First-principles data

ScNbO₄ (Cmc2₁, orthorhombic), +0.8% (001) biaxial strain
functional: r2SCAN
volume: 12.8 Å³ per atom

CsK₂MnO₄ (I-42m, tetragonal)
functional: RS-DDH
magnetic moment: 0.25 μB per atom

Remeika phase La₃Ir₄Sn₁₃
functional: r2SCAN
mean Bader charge (La): 1.50 e
mean Bader charge (Ir): -1.38 e
mean Bader charge (Sn): 0.08 e

CaAu₂Si (Cmcm, orthorhombic)
functional: r2SCAN
colour CIELAB (L*): 75
colour CIELAB (a*): 2
colour CIELAB (b*): -4
colour CIELAB (C*): 5

IF₃ (Pnma, orthorhombic)
functional: r2SCAN+rVV10
electron effective mass: 1.20 electron masses

ScNb2Ru3 (P4/mmm)
functional: r2SCAN
unscreened plasma energy of free electrons: 4.01 eV
least unscreened plasma energy over polarisations: 2.56 eV
lowest plasmon: 11.16 eV
sunlight absorbed by an opaque piece: 42 %
daylight through a 10 nm film: 15 %
width of hyperbolic range: 0.00 eV

SrGaSbO₅ (C2/c, monoclinic)
functional: r2SCAN
highest phonon frequency: 830 cm-1
mean phonon frequency: 365 cm-1
Debye temperature of the mean phonon frequency: 700 K
widest phonon gap: 75 cm-1
zero point energy: 67.9 meV/atom
isochoric specific heat at 298 K: 0.420 J/(g K)

Sr5Ti2N6 (C2/c), Al on Ti's site
functional: r2SCAN with HSE06 band edges
transition level above valence band (0/-1): 0.65 eV
transition level below conduction band (0/-1): 1.94 eV

Ga3AlP2Sb2 (Amm2)
functional: r2SCAN
remark: without LO-TO splitting
highest zone-center phonon: 402 cm⁻¹

LaTiTaIr₂ (I-4m2, tetragonal)
functional: r2SCAN
remark: metallic, and in good metals electrons carry most of the heat
bulk over shear modulus: 3.22
longitudinal sound speed: 4.26 km/s
transverse sound speed: 1.99 km/s
mean sound speed: 2.24 km/s
Debye temperature: 244 K
minimum lattice thermal conductivity: 0.61 W/(m K)

CoPt₇ (Fm-3m, cubic), +2% (001) biaxial strain
functional: HISS
calculated band gap: 0.00 eV

RbLiCN₂ (P2/c, monoclinic)
functional: r2SCAN
hole mass (along b): 0.66 m_e
hole mass (at 5° from c): 4.2 m_e
hole mass (at 5° from the normal to the bc plane): 28 m_e

TaFeP (Pnma, orthorhombic), holes
functional: r2SCAN + spin-orbit coupling
remark: The undoped crystal's own electrons and holes change the coefficient by 10 μV/K or more up to 10²¹ per cm³ at 300 K, up to 10²¹ at 600 K and up to 10²¹ at 900 K, and the second set's often at heavier doping and lower temperature too. Those values, of which some even have their sign reversed, hang on the overlap, and on giving electrons and holes the same relaxation time. r2SCAN can close a real gap. HSE06 gives these bands no gap
Seebeck coefficient at 300 K (doping 1e+18 per cm³): -5 μV/K
Seebeck coefficient at 300 K (doping 1e+19 per cm³): -5 μV/K
Seebeck coefficient at 300 K (doping 1e+20 per cm³): -5 μV/K
Seebeck coefficient at 300 K (doping 1e+21 per cm³): -5 μV/K

C₁₂H₁₆CoN₂O₈ (Imm2, orthorhombic)
functional: r2SCAN+rVV10 shifted to the HSE06 gap
refractive index at long wavelengths: 1.71
electronic permittivity: 2.91
refractive index at 589 nm: 1.74
birefringence at long wavelengths: 0.194
birefringence at 589 nm: 0.238
Abbe number: 22

LuTiO₃ perovskite
functional: r2SCAN+U
rms displacement at 298 K (O, a): 0.077 Å
rms displacement at 298 K (O, b): 0.085 Å
rms displacement at 298 K (O, c): 0.077 Å

Li₄Y₃InS₈ (R-3m, rhombohedral)
functional: r2SCAN
electron density of states mass: 0.39 m_e
effective density of conduction states at 300 K: 6e+18 per cm³
distance to the next conduction band: 1.02 eV
hole mass: 1.0 m_e
hole density of states mass: 3.1 m_e
effective density of valence states at 300 K: 1.4e+20 per cm³